## BaSr2OsO6(O2) (P2/m)
DFT (r2SCAN) results
distance between nearest oxygen atoms: 1.46 angstrom
shortest Os–O bond length: 1.84 angstrom
shortest Sr–O bond length: 2.47 angstrom
shortest Ba–O bond length: 2.80 angstrom

## NdNi₂Si₂ (I4/mmm, tetragonal)
DFT (r2SCAN) results
shortest Ni–Si bond length: 2.31 angstrom
shortest Nd–Si bond length: 3.12 angstrom

## Ba₄Ir₃NbO₁₂ (R3̄m, rhombohedral)
DFT (r2SCAN) results
shortest Nb–O bond length: 1.99 angstrom
shortest Ir–O bond length: 2.03 angstrom
shortest Ba–O bond length: 2.77 angstrom

## FeCo₄Zn₂ (Cmmm, orthorhombic)
DFT (r2SCAN) results
distance between nearest cobalt atoms: 2.39 angstrom
shortest Fe–Co bond length: 2.45 angstrom
shortest Co–Zn bond length: 2.53 angstrom